Simulation summary

Task: estimate the vdW-DF-cx result for LaTe3 (Cmcm).
Answer: unit cell volume (Z = 4) 502.1 Å³ and volume per atom 31.38 Å³

Q: What does MACE-MPA-0 (machine-learned potential) give for Ca2InPO2 (I4/mmm)?
A: The cell volume V is 213.1 Å³ and the number of formula units Z is 2.

Q: What does OFR2 give for Mg3Lu4Ga (P4/mmm)?
A: The unit cell volume (8 atoms) is 188.8 Å³.

Task: estimate the PBEsol result for TaP (P-6m2).
Answer: volume of the conventional unit cell (2 atoms) 31.06 Å³

Task: estimate the PBEsol result for Sc4Li2Al3Ga (Amm2).
Answer: unit cell volume 389.7 Å³ and number of formula units Z 2

Q: What does PET-OMAD-S (machine-learned potential) give for ZrTaV2Ge2 (P4mm)?
A: The volume of the conventional unit cell (Z = 1) is 93.73 Å³.

Task: estimate the LDA+U result for Au2TiF6 (P-31m).
Answer: unit-cell volume 115.8 Å³, number of atoms in the cell 9 and volume per atom 12.86 Å³

Q: What does PET-OMAD-S (machine-learned potential) give for CaPdBi (F-43m)?
A: The unit cell volume is 299.0 Å³ and the number of formula units Z is 4.